Pb(SCN)Cl in Pnma was studied in r2SCAN (remark: without LO-TO splitting), where its highest phonon wavenumber at q = 0 (without LO–TO splitting) equals 2119 cm-1.

Within PBEsol, CuAu-ordered Ga₂PAs (remark: without LO-TO splitting) is found to have a highest phonon wavenumber at q = 0 (without LO–TO splitting) of 345 cm-1.